Computed values

HgBH3Te [I-4] by r2SCAN+rVV10 => unit cell volume 827.0 Å³, number of formula units Z 8, volume per atom 17.23 Å³
hexagonal strontium iodide [P$\bar{6}$2m, #189] by r2SCAN+D3(BJ)-ATM => unit cell volume 340.5 Å³, number of atoms in the cell 9
cubic CuPdP [F$\bar{4}$3m, #216] by SCAN => unit cell volume (Z = 4) 172.8 Å³, volume per atom 14.40 Å³
tetragonal zirconium diselenide [P4$_2$/nmc, #137] by GFN1-xTB (tight binding) => unit cell volume 143.0 Å³, number of atoms in the cell 6
zinc-blende AlP [F-43m] by rSCAN => unit cell volume 163.8 Å³, number of atoms in the cell 8
orthorhombic CrNi$_{14}$Si [Pmmm, #47] by r²SCAN => unit cell volume 171.2 Å³, number of atoms in the cell 16
SrRuO3 [P63/mmc] by GGA-PBEsol (remark: doubtful) => unit cell volume (Z = 4) 247.7 Å³
cubic GeTe [Fm-3m] by r2SCAN+D3 => unit cell volume (8 atoms) 209.4 Å³